DFT results

tetragonal KB5C (P4mm) by PBE → calculated direct gap Eg^dir 1.09 eV
orthorhombic PbPoS3 (Pnma) by r2SCAN → calculated direct gap Eg^dir 1.05 eV
rhombohedral Na2Pb(CO3)2 (R-3) by HSE06 → calculated direct gap Eg^dir 4.90 eV
hexagonal NaMgBi (P63mc) by HSE06 → calculated direct gap Eg^dir 0.44 eV
I-copper tungsten sulfide by HSE06+D3 → calculated direct gap Eg^dir 2.66 eV, crystallographic density Dx 5.17 g cm⁻³, decomposition energy (negative if stable) 112 meV per atom
triclinic MgFeO2 (P-1) by r2SCAN+U → calculated direct gap Eg^dir 2.47 eV
triclinic TiNS4 (P-1) by HSE06 → calculated direct gap Eg^dir 1.38 eV
monoclinic KPtO(BO3) (P21/m) by HSE06 → calculated direct gap Eg^dir 1.96 eV
rhombohedral InF3 (indium fluoride) (R-3c) by HSE06 → calculated direct gap Eg^dir 6.47 eV; vs expt.: band gap = 8.2 eV
rhombohedral YThAsTe2 (R3m) by HSE06 → calculated direct gap Eg^dir 1.50 eV
triclinic Hg5Sn2F12 (P-1) by r2SCAN+rVV10 → calculated direct gap Eg^dir 2.69 eV
orthorhombic ZrCl4 (zirconium tetrachloride) (Cmmm) by HSE06 → calculated direct gap Eg^dir 3.27 eV
CsLi(N3)2 (P21/m) by HSE06 → calculated direct gap Eg^dir 5.33 eV
BaGaH5 (P63mc) by r2SCAN → calculated direct gap Eg^dir 2.66 eV
Cs2HgCl4 (P21/c) by HSE06 → calculated direct gap Eg^dir 4.35 eV
cubic Cs2CuMoCl6 (Fm-3m) by HSE06 → calculated direct gap Eg^dir 2.69 eV, crystallographic density Dx 4.00 g cm⁻³
tetragonal Sr2ZnWN4 (I-4) by HSE06 → calculated direct gap Eg^dir 3.77 eV
orthorhombic BeAl2VO6 (Pnma) by r2SCAN+U → calculated direct gap Eg^dir 1.26 eV
ABW-type RbAlSiO4 by PBE0 → calculated direct gap Eg^dir 6.92 eV, crystallographic density Dx 3.12 g cm⁻³, decomposition energy (negative if stable) -48 meV per atom; vs expt.: density = 3.14 g/cm³
monoclinic Cs2Zn3S4 (P2/c) by HSE06 → calculated direct gap Eg^dir 3.89 eV, crystallographic density Dx 4.15 g cm⁻³; vs expt.: Cs2Zn3S4 (Cs2Mn3S4 type, Ibam): density = 4.22 g/cm³ (directly measured density)
Ba2CoTaSe6 (P-3m1) by HSE06 → calculated direct gap Eg^dir 0.79 eV
Cs2Se (Pnma) by HSE06+D3 → calculated direct gap Eg^dir 3.05 eV, crystallographic density Dx 4.64 g cm⁻³, decomposition energy (negative if stable) -172 meV per atom; vs expt.: Cs2Se (phase not stated): density = 4.39 g/cm³ (pycnometric)
trigonal K2BaO2 (P-3m1) by HSE06 → calculated direct gap Eg^dir 4.17 eV
LaTaO4 (Cmc21) by HSE06 → calculated direct gap Eg^dir 5.02 eV